{"compound": "PbCdO3", "space_group": "R-3", "method": "r²SCAN+rVV10", "net magnetic moment [μB/formula unit]": 0.00}
{"compound": "Ba2CrMoO6", "space_group": "Fm-3m", "method": "r2SCAN meta-GGA", "net magnetic moment [μB/formula unit]": 2.0}
{"compound": "Na2TeI6", "space_group": "R-3", "method": "rev-vdW-DF2", "net magnetic moment [μB/formula unit]": 0.00}
{"compound": "Pd3Co3Si2Ge", "space_group": "Pm", "method": "DFT-LDA", "remark": "another spin order may be lower", "net magnetic moment [μB/formula unit]": 1.48}
{"compound": "Rb4PaO5", "space_group": "I4", "method": "r2SCAN meta-GGA", "net magnetic moment [μB/formula unit]": 1.0}
{"compound": "LaIrGaSn2", "space_group": "P4/nmm", "method": "BEEF-vdW", "net magnetic moment [μB/formula unit]": 0.00}
{"compound": "Ag2RuF6", "space_group": "C2/m", "method": "r2SCAN meta-GGA", "remark": "the magnetic order is undecided", "net magnetic moment [μB/formula unit]": 0.00}
{"compound": "Fe3NiRh4", "space_group": "Pmmm", "method": "r2SCAN meta-GGA", "net magnetic moment [μB/formula unit]": 15.10}
{"compound": "KZnAs", "space_group": "P-6m2", "method": "HSEsol", "net magnetic moment [μB/formula unit]": 0.00}
{"compound": "YSc22MoSe24S24", "space_group": "P1", "method": "r2SCAN meta-GGA", "remark": "the magnetic order is undecided", "net magnetic moment [μB/formula unit]": 3.00}
{"compound": "AcNi2Sb2", "space_group": "P4/nmm", "method": "r2SCAN meta-GGA", "net magnetic moment [μB/formula unit]": 0.00}
{"compound": "BaFeN3", "space_group": "C2/m", "method": "r2SCAN meta-GGA", "remark": "other calculations of this phase find no net moment", "net magnetic moment [μB/formula unit]": 1.18}
{"compound": "YOsBeB", "space_group": "Pna2_1", "method": "r2SCAN meta-GGA", "net magnetic moment [μB/formula unit]": 0.00}
{"compound": "Ba3Sc2P4", "space_group": "C2/c", "method": "r2SCAN meta-GGA", "net magnetic moment [μB/formula unit]": 0.00}
{"compound": "Ru3Rh2Co7", "space_group": "P3m1", "method": "DFT (PBEsol)", "remark": "doubtful: two programs disagree under PBEsol; another spin order may be lower", "net magnetic moment [μB/formula unit]": 11.35}
{"compound": "OsF2I2", "space_group": "Cmmm", "method": "r²SCAN+rVV10", "net magnetic moment [μB/formula unit]": 0.00}
{"compound": "TaW4CrN6", "space_group": "P-6m2", "method": "r2SCAN meta-GGA", "remark": "another spin order may be lower", "net magnetic moment [μB/formula unit]": 3.41}
{"compound": "CoNi", "space_group": "Pm-3m", "method": "SCAN", "net magnetic moment [μB/formula unit]": 2.60}
{"compound": "InAlS3", "space_group": "Cmc2_1", "method": "r²SCAN+rVV10", "net magnetic moment [μB/formula unit]": 0.00}
{"compound": "RhCo2", "space_group": "P-3m1", "method": "r2SCAN meta-GGA", "net magnetic moment [μB/formula unit]": 4.64}
{"compound": "Mn2AlGa5", "space_group": "C222", "method": "HISS", "remark": "another spin order may be lower", "net magnetic moment [μB/formula unit]": 8.09}
{"compound": "PuSiPO", "space_group": "Pmc2_1", "method": "r2SCAN meta-GGA", "net magnetic moment [μB/formula unit]": 0.00}
{"compound": "Hf2Zr3Au3B", "space_group": "P63/mcm", "method": "r²SCAN+rVV10", "net magnetic moment [μB/formula unit]": 0.00}
{"compound": "V3Mo3Fe", "space_group": "P2_1/m", "method": "r2SCAN meta-GGA", "net magnetic moment [μB/formula unit]": 0.00}
{"compound": "rhombohedral YOF", "space_group": "R-3m", "method": "r2SCAN meta-GGA", "net magnetic moment [μB/formula unit]": 0.00}
{"compound": "Cs13Fe17O32", "space_group": "I-4", "method": "r²SCAN+U", "net magnetic moment [μB/formula unit]": 5.00}
{"compound": "NaLi3F4", "space_group": "Pm-3m", "method": "r2SCAN meta-GGA", "net magnetic moment [μB/formula unit]": 0.00}
{"compound": "Ga2GeS", "space_group": "I-42d", "method": "r2SCAN meta-GGA", "net magnetic moment [μB/formula unit]": 0.00}
{"compound": "LuFeC2", "space_group": "Amm2", "method": "r2SCAN meta-GGA", "net magnetic moment [μB/formula unit]": 1.70}
{"compound": "KY2AgO5", "space_group": "P4/mbm", "method": "r2SCAN meta-GGA", "net magnetic moment [μB/formula unit]": 0.00}
{"compound": "KNb6S8", "space_group": "P-3", "method": "r2SCAN meta-GGA", "net magnetic moment [μB/formula unit]": 0.00}
{"compound": "Bi2NiO6", "space_group": "P4_2/mnm", "method": "r²SCAN+U", "net magnetic moment [μB/formula unit]": 0.00}